Simulation summary

[DFT (r2SCAN)] Sr3Rh2Zn4 (C2/m): energy above hull = 53 meV/atom, cohesive energy = 2.79 eV/atom, states at Fermi level = 0.46 per eV per atom, unenhanced Sommerfeld coefficient = 9.72 mJ/(mol K²), density = 5.67 g/cm³
[DFT (r2SCAN)] Co2Al (Cmmm): energy above hull = 30 meV/atom, cohesive energy = 4.68 eV/atom, states at Fermi level = 0.32 per eV per atom, unenhanced Sommerfeld coefficient = 2.25 mJ/(mol K²), density = 7.02 g/cm³
[DFT (r2SCAN)] Mg2Fe3Sn (R-3m): energy above hull = 230 meV/atom, cohesive energy = 3.35 eV/atom, states at Fermi level = 0.71 per eV per atom, unenhanced Sommerfeld coefficient = 9.96 mJ/(mol K²), density = 5.62 g/cm³, formation energy with spin-orbit coupling = 0.099 eV/atom
[DFT (r2SCAN)] Sr3Mg2In3 (Cmcm): energy above hull = 31 meV/atom, cohesive energy = 2.43 eV/atom, states at Fermi level = 0.69 per eV per atom, unenhanced Sommerfeld coefficient = 12.96 mJ/(mol K²), density = 4.23 g/cm³
[DFT (r2SCAN)] VMn2Ru3 (P4/mmm): energy above hull = 0.0 meV/atom, cohesive energy = 5.25 eV/atom, states at Fermi level = 0.38 per eV per atom, unenhanced Sommerfeld coefficient = 5.40 mJ/(mol K²), density = 9.51 g/cm³
[DFT (r2SCAN)] ZnPd2PtO6 (Cmmm): energy above hull = 37 meV/atom, cohesive energy = 4.02 eV/atom, states at Fermi level = 0.07 per eV per atom, unenhanced Sommerfeld coefficient = 1.6 mJ/(mol K²), density = 8.54 g/cm³, formation energy with spin-orbit coupling = -0.783 eV/atom
[DFT (r2SCAN)] Sr3IrAg (C2/m): energy above hull = 57 meV/atom, cohesive energy = 3.29 eV/atom, states at Fermi level = 0.54 per eV per atom, unenhanced Sommerfeld coefficient = 6.30 mJ/(mol K²), density = 5.38 g/cm³, formation energy with spin-orbit coupling = -0.212 eV/atom
[DFT (r2SCAN)] Nb2NiSn (P4/mmm): energy above hull = 111 meV/atom, cohesive energy = 5.34 eV/atom, states at Fermi level = 0.84 per eV per atom, unenhanced Sommerfeld coefficient = 7.92 mJ/(mol K²), density = 9.03 g/cm³, formation energy with spin-orbit coupling = -0.149 eV/atom
[DFT (r2SCAN)] Ag6ZrF12 (R-3): energy above hull = 31 meV/atom, cohesive energy = 3.72 eV/atom, states at Fermi level = 0.46 per eV per atom, unenhanced Sommerfeld coefficient = 20.7 mJ/(mol K²), density = 5.51 g/cm³
[DFT (r2SCAN)] Zr2Ti3Ru (R-3m): energy above hull = 0.0 meV/atom, cohesive energy = 5.58 eV/atom, states at Fermi level = 1.08 per eV per atom, unenhanced Sommerfeld coefficient = 15.36 mJ/(mol K²), density = 6.49 g/cm³
[DFT (r2SCAN)] LaAgPb (P6_3mc): energy above hull = 0.0 meV/atom, cohesive energy = 3.82 eV/atom, states at Fermi level = 0.07 per eV per atom, unenhanced Sommerfeld coefficient = 0.54 mJ/(mol K²), density = 9.10 g/cm³, formation energy with spin-orbit coupling = -0.632 eV/atom
[DFT (r2SCAN)] ZrNi3As2 (C2/m): energy above hull = 28 meV/atom, cohesive energy = 4.85 eV/atom, states at Fermi level = 0.49 per eV per atom, unenhanced Sommerfeld coefficient = 6.96 mJ/(mol K²), density = 8.32 g/cm³
[DFT (r2SCAN)] TiNb2Ir (P42/mmc): energy above hull = 0.0 meV/atom, cohesive energy = 6.72 eV/atom, states at Fermi level = 0.55 per eV per atom, unenhanced Sommerfeld coefficient = 5.16 mJ/(mol K²), density = 10.64 g/cm³, formation energy with spin-orbit coupling = -0.565 eV/atom
[DFT (r2SCAN)] YAu2Zn (R-3m): energy above hull = 48 meV/atom, cohesive energy = 3.79 eV/atom, states at Fermi level = 0.48 per eV per atom, unenhanced Sommerfeld coefficient = 4.48 mJ/(mol K²), density = 11.44 g/cm³, formation energy with spin-orbit coupling = -0.700 eV/atom
[DFT (r2SCAN)] Sc2TiAlO (P4/mmm): energy above hull = 78 meV/atom, cohesive energy = 5.30 eV/atom, states at Fermi level = 0.29 per eV per atom, unenhanced Sommerfeld coefficient = 3.40 mJ/(mol K²), density = 3.78 g/cm³
[r2SCAN+rVV10] Sn3AsTe2 (C2/c): energy above hull = 43 meV/atom, cohesive energy = 3.26 eV/atom, states at Fermi level = 0.47 per eV per atom, unenhanced Sommerfeld coefficient = 6.60 mJ/(mol K²), density = 6.63 g/cm³, formation energy with spin-orbit coupling = -0.169 eV/atom